Simulation summary

Crystal  Space group  Theory  Result
CuMn2Li4As3  P63/mmc  r2SCAN  largest atomic moment 4.05 μB; magnetisation 0.00 T; lead of parallel spins over the best other order -326 meV per magnetic atom
FeCsSiO4  F-43m  PBE  largest atomic moment 3.59 μB; magnetisation 0.00 T; lead of parallel spins over the best other order -43 meV per magnetic atom
PuAsTe  P4/nmm  r2SCAN+rVV10  largest atomic moment 4.81 μB; magnetisation 0.00 T; size of the spin polarisation at Fermi level 0.0 %; lead of parallel spins over the best other order -14 meV per magnetic atom
Ga3Rh3NiMn  R-3m  PBE  largest atomic moment 3.59 μB; magnetisation 0.00 T; size of the spin polarisation at Fermi level 0.0 %; lead of parallel spins over the best other order -67.4 meV per magnetic atom